Computed values

With DFT (r2SCAN), we obtain for Na3Mg2MnSe6 (space group C2/m, No. 12) a crystallographic density D_x of 4.09 g/cc, an energy relative to competing phases of 49 meV per atom, a cohesive energy of the solid of 3.20 eV per atom and a density of states at the Fermi level of 0.43 per eV per atom.
Calculations on FeAuSe2 (space group I-42d) with r2SCAN+rVV10 yield a crystallographic density D_x of 7.37 g/cc, an energy relative to competing phases of 113 meV per atom and a cohesive energy of the solid of 3.68 eV per atom.
With DFT (r2SCAN), we obtain for RbRh2Ge2 (space group I4/mmm, No. 139) a crystallographic density D_x of 6.34 g/cc, a cohesive energy of the solid of 4.35 eV per atom and a density of states at the Fermi level of 0.40 per eV per atom.
Calculations on SrLaNiO4 (space group Cmcm, No. 63) with DFT (r2SCAN) yield a crystallographic density D_x of 6.43 g/cc, an energy relative to competing phases of -9 meV per atom and a cohesive energy of the solid of 5.76 eV per atom.
Calculations on CuOCN (space group R3m, No. 160) with r2SCAN+rVV10 yield a crystallographic density D_x of 3.56 g/cc, an energy relative to competing phases of 291 meV per atom and a cohesive energy of the solid of 5.10 eV per atom.
With DFT (r2SCAN), we obtain for SrCaNF (space group R3m, No. 160) a crystallographic density D_x of 3.91 g/cc, an energy relative to competing phases of 21 meV per atom and a cohesive energy of the solid of 4.53 eV per atom.
With r2SCAN+rVV10, we obtain for Rb2PaTaSe6 (space group Fm-3m, No. 225) a crystallographic density D_x of 5.95 g/cc, an energy relative to competing phases of 82 meV per atom and a cohesive energy of the solid of 4.55 eV per atom.
With DFT (r2SCAN), we obtain for TiPN3 (space group Pc, No. 7) a crystallographic density D_x of 3.09 g/cc and a cohesive energy of the solid of 5.45 eV per atom.